Q: What does PBE bands matched to HSE06, with golden-rule ionisation and PBE phonon scattering in an energy-diffusion equation give for 1.4 µm of Al3GaAs4, doped to 2e16 cm⁻³?
A: The field at which holes ionise 10⁴ times per cm is 0.469 MV/cm.